DFT results

Task: estimate the DFT-PBEsol result for Au₂Mg₂Ca (space group I4/mmm).
Answer: cell volume V (10 atoms) 218.7 Å³ and volume per atom 21.87 Å³

Task: estimate the SOGGA11-X result for Ga₂Os (space group Fddd).
Answer: cell volume V 338.6 Å³ and number of atoms in the cell 24

Task: estimate the DFT-PBEsol result for Zn₃Ag₅ (space group P2/m).
Answer: volume of the conventional unit cell (8 atoms) 124.6 Å³ and volume per atom 15.57 Å³

Q: What does r2SCAN+U give for gamma-Ti₃O₅?
A: The cell volume is 348.8 Å³ and the number of atoms in the cell is 32.

Task: estimate the DFT-HSE06 result for Ra2LaBiO6 (space group C2/m).
Answer: unit cell volume 348.0 Å³ and number of formula units Z 2

Task: estimate the r2SCAN+D3(BJ) result for Sr3AsBr3 (space group Pm-3m).
Answer: cell volume V 240.3 Å³ and number of atoms in the cell 7

Q: What does MACE-MPA-0 (machine-learned potential) give for Zn₂SiGeN₄ (space group Pc)?
A: The unit cell volume is 179.8 Å³, the number of atoms in the cell is 16 and the volume per atom is 11.23 Å³.

Task: estimate the DFT-r2SCAN result for CuPt-ordered GaInP₂ (space group R3m).
Answer: cell volume V (hexagonal axes) 275.4 Å³ and number of formula units Z 3

Q: What does r2SCAN+rVV10 give for Rb2NaTlCl4 (space group R-3m)?
A: The unit cell volume (hexagonal axes, Z = 3) is 648.2 Å³ and the volume per atom is 27.01 Å³.

Q: What does DFT-HSE06 give for La₃Y₂LuSb₃Bi₃ (space group Cm)?
A: The volume of the conventional unit cell is 786.6 Å³ and the number of atoms in the cell is 24.

Q: What does DFT-PBEsol give for Cd₂BaSb₂ (space group P3̄m1)?
A: The cell volume (Z = 1) is 158.0 Å³ and the volume per atom is 31.60 Å³.

Task: estimate the PET-MAD-S 1.6 (machine-learned potential) result for CdMg₃Se₂Te₂ (space group R3m).
Answer: cell volume V (hexagonal axes, 24 atoms) 730.7 Å³ and volume per atom 30.45 Å³

Task: estimate the DFT-PBE result for Si7C (space group P-43m).
Answer: volume of the unit cell (Z = 1) 140.2 Å³ and volume per atom 17.52 Å³

Task: estimate the PET-MAD-S 1.6 (machine-learned potential) result for GeSiC (space group I4₁md).
Answer: cell volume 166.4 Å³ and number of atoms in the cell 12

Task: estimate the r2SCAN+D3(BJ)-ATM result for wurtzite ZnO (space group P6₃mc).
Answer: unit cell volume 46.92 Å³ and number of atoms in the cell 4

Task: estimate the DFT-r2SCAN result for Ga₅Ta₁₀GeC₂ (space group Pmma).
Answer: cell volume V 542.9 Å³, number of formula units Z 2 and volume per atom 15.08 Å³

Q: What does HISS give for SnAgFrCl₄F₂ (space group C2)?
A: The volume of the unit cell (Z = 2) is 544.3 Å³.

Task: estimate the PET-OMat-S+D3(BJ) (machine-learned potential) result for InB₅N₆ (space group P6̄2m).
Answer: unit-cell volume 118.4 Å³, number of atoms in the cell 12 and volume per atom 9.868 Å³

Q: What does DFT-HSE06 give for CuCdBa (space group P6̄m2)?
A: The volume of the unit cell (3 atoms) is 91.90 Å³.

Q: What does optB86b-vdW give for rhombohedral AlBiO₃ (space group R3c)?
A: The volume of the conventional unit cell (hexagonal axes, Z = 6) is 334.2 Å³.

Task: estimate the DFT-PBEsol result for CoTi₆Se₂ (space group P6̄2m).
Answer: conventional cell volume 135.1 Å³, number of atoms in the cell 9 and volume per atom 15.01 Å³

Q: What does PBE+D3(BJ) give for ordered Zn₀.₅Hg₀.₅Se (space group P3m1)?
A: The unit cell volume is 104.7 Å³ and the number of atoms in the cell is 4.

Task: estimate the DFT-PBEsol result for vacancy-ordered double perovskite Cs2SnCl6 (space group Fm-3m).
Answer: unit cell volume 1112 Å³ and number of formula units Z 4

Task: estimate the SOGGA result for Pd₃Ir (space group I4/mmm).
Answer: cell volume 113.3 Å³ and number of formula units Z 2